DFT results

According to isotropic Eliashberg theory in PBEsol, AgSe2 (space group Pa-3, cubic) has an isotropic Migdal–Eliashberg critical temperature of 2.5 K.
According to isotropic Eliashberg theory in PBEsol, ScIrC (space group P213, cubic) has an isotropic Migdal–Eliashberg critical temperature of 2.7 K.
At the isotropic Eliashberg theory in PBEsol level, Hf2PdH2 (space group I4/mmm, tetragonal) shows an isotropic Migdal–Eliashberg critical temperature of 4.6 K.
At the isotropic Eliashberg theory in PBEsol level, Nb7Ru (space group Im-3m, cubic) shows an isotropic Migdal–Eliashberg critical temperature of 3.1 K.
At the isotropic Eliashberg theory in PBEsol level, LiCoSi (space group P4/nmm, tetragonal) shows an isotropic Migdal–Eliashberg critical temperature of 0.0 K.
At the isotropic Eliashberg theory in r²SCAN level, Li4Si (space group I4/m, tetragonal) shows an isotropic Migdal–Eliashberg critical temperature of 0.0 K.
At the isotropic Eliashberg theory in PBEsol level, RhPdBe2 (space group Fm-3m, cubic) shows an isotropic Migdal–Eliashberg critical temperature of 0.0 K.
At the isotropic Eliashberg theory in PBEsol level, Th2Ag2TlPb (space group P3m1, trigonal) shows an isotropic Migdal–Eliashberg critical temperature of 0.1 K.
According to isotropic Eliashberg theory in PBEsol, Ti2NbB2 (space group P4/mbm, tetragonal) has an isotropic Migdal–Eliashberg critical temperature of 3.6 K.
At the isotropic Eliashberg theory in PBEsol level, LaYTe (space group I4/mmm, tetragonal) shows an isotropic Migdal–Eliashberg critical temperature of 0.4 K.
According to isotropic Eliashberg theory in PBEsol, Nb2Be3 (space group Fdd2, orthorhombic) has an isotropic Migdal–Eliashberg critical temperature of 2.2 K.